At the r2SCAN+D4 level, CuAuBr4 (copper gold bromide) [No. 157] shows a density of 5.12 g/cm³ and an energy above competing phases of 82 meV/atom.
According to r2SCAN+U+rVV10, LaY4CoI8 [P4/m] has a density of 4.73 g/cm³ and an energy above competing phases of 87 meV/atom.
At the DFT-PBEsol level, AuAg2Sn intermetallic [No. 187] shows a density of 11.73 g/cm³, a mean distance to the nearest neighbour of 2.873 Å, a lattice constant a of 3.067 Å, a lattice constant c of 9.236 Å and a mean distance from the Sn site to its 12 nearest neighbours of 3.027 Å.
At the r2SCAN+D4 level, niobium tetrabromide (NbBr4) [No. 43] shows a density of 4.76 g/cm³ and an energy above competing phases of 74 meV/atom. Experimentally, NbBr4 (orthorhombic) has a density of 4.86 g/cm³ (X-ray density).
According to DFT-r2SCAN, RbSbB2O6 [Pmn21] has a density of 4.04 g/cm³, an energy above competing phases of 25 meV/atom and a cohesive energy of 5.46 eV/atom.
According to DFT-r2SCAN, NaBaTiNbO6 [No. 160] has a density of 5.19 g/cm³, an energy above competing phases of 22 meV/atom and a cohesive energy of 6.18 eV/atom.
At the r2SCAN+U level, CdNiF5 (cadmium nickel fluoride) [No. 2] shows a density of 4.97 g/cm³ and an energy above competing phases of 7 meV/atom.
At the r2SCAN+U level, manganese titanate-I shows a density of 4.59 g/cm³ and an energy above competing phases of -32 meV/atom. Measurements on it find a density of 4.54 g/cm³ (298 K).
According to DFT-r2SCAN, CsCuF6 (cesium copper fluoride) [No. 148] has a density of 3.94 g/cm³, an energy above competing phases of 23 meV/atom and a cohesive energy of 2.88 eV/atom.
According to DFT-r2SCAN, Nb2InB2 [P4/mbm] has a density of 8.13 g/cm³, an energy above competing phases of 465 meV/atom, a cohesive energy of 5.74 eV/atom and a states at Fermi level of 0.55 per eV per atom.
At the r2SCAN+rVV10 level, magnesium iodide (MgI2) [No. 186] shows a density of 4.49 g/cm³, an energy above competing phases of -654 meV/atom and a cohesive energy of 2.80 eV/atom. Measurements on MgI2 (P-3m1) find a density of 4.496 g/cm³ (calculated X-ray density) and a cohesive energy of 180 kcal/mol.
At the r2SCAN+U level, Rb3U4O12 (rubidium uranium oxide) [No. 99] shows a density of 7.32 g/cm³ and an energy above competing phases of 28 meV/atom.
At the r2SCAN+rVV10 level, K2W3Mo3Se6 (potassium tungsten molybdenum selenide) [No. 157] shows a density of 6.91 g/cm³, an energy above competing phases of 30 meV/atom and a cohesive energy of 5.07 eV/atom.
At the DFT-r2SCAN level, LaIrSi3 [I4mm] shows a density of 7.60 g/cm³, an energy above competing phases of -74 meV/atom, a cohesive energy of 5.91 eV/atom and a states at Fermi level of 0.31 per eV per atom.
According to r2SCAN+rVV10, PbThCl8 (lead thorium chloride) [No. 8] has a density of 3.48 g/cm³, an energy above competing phases of 127 meV/atom and a cohesive energy of 3.64 eV/atom.
At the DFT-r2SCAN level, Zr2FeAl3 [P63/mmc] shows a density of 5.20 g/cm³, a cohesive energy of 4.98 eV/atom and a states at Fermi level of 0.59 per eV per atom.